formula  symmetry  method  ΔE_hull [meV/atom]  cohesive energy of the solid [eV per atom]  mass per unit volume [g/cm^3]  formation energy per atom including spin-orbit coupling [eV per atom]
Cs₃Sr₂PaSe₆ (cesium strontium protactinium selenide)  C2/m  r²SCAN+rVV10  0.0  4.33  5.06  -1.900